Simulation summary

[DFT (r2SCAN)] AlS8Ta4 (P6_3/mmc): real part of the dielectric constant at a wavelength of 633 nm = 10, ε2 at 633 nm = 1.7
[DFT (r2SCAN)] Ba2RhPd3As4 (P-4m2): real part of the dielectric constant at a wavelength of 633 nm = -3.3, ε2 at 633 nm = 8.7
[DFT (r2SCAN)] HfTiSi2 (Pmn21): real part of the dielectric constant at a wavelength of 633 nm = 1.4, ε2 at 633 nm = 18
[DFT (r2SCAN)] GaIr2Zn5 (Immm): real part of the dielectric constant at a wavelength of 633 nm = -2.2, ε2 at 633 nm = 15
[DFT (r2SCAN)] CaCu2Ga2 (P4/nmm): real part of the dielectric constant at a wavelength of 633 nm = -17, ε2 at 633 nm = 16
[DFT (r2SCAN)] Sc5NiGa2 (Pbam): real part of the dielectric constant at a wavelength of 633 nm = -1.9, ε2 at 633 nm = 15
[DFT (r2SCAN)] ordered Ti2Ge0.5Si0.5C (P-6m2): real part of the dielectric constant at a wavelength of 633 nm = 5.2, ε2 at 633 nm = 18
[DFT (r2SCAN)] Ag2SnY3 (Cmmm): real part of the dielectric constant at a wavelength of 633 nm = 1.0, ε2 at 633 nm = 15
[DFT (r2SCAN)] CaIrSn (P-62m): real part of the dielectric constant at a wavelength of 633 nm = -3.4, ε2 at 633 nm = 18
[DFT (r2SCAN)] Zr6NiSn2H10 (P-62c): real part of the dielectric constant at a wavelength of 633 nm = 2.3, ε2 at 633 nm = 19
[DFT (r2SCAN)] Au6HfNb2 (R-3m): real part of the dielectric constant at a wavelength of 633 nm = -6.1, ε2 at 633 nm = 34
[DFT (r2SCAN)] LaPdPt2 (R-3m): real part of the dielectric constant at a wavelength of 633 nm = -3.3, ε2 at 633 nm = 26
[DFT (r2SCAN)] CuPd2Pt5 (I4/mmm): real part of the dielectric constant at a wavelength of 633 nm = -21, ε2 at 633 nm = 22
[DFT (r2SCAN)] Ag2SrZn (Cmcm): real part of the dielectric constant at a wavelength of 633 nm = -15, ε2 at 633 nm = 13
[r²SCAN+rVV10] AsBa2Bi2In2 (C2/m): real part of the dielectric constant at a wavelength of 633 nm = 2.1, ε2 at 633 nm = 10
[DFT (r2SCAN)] AgIn2Zn2 (C2/c): real part of the dielectric constant at a wavelength of 633 nm = -26, ε2 at 633 nm = 22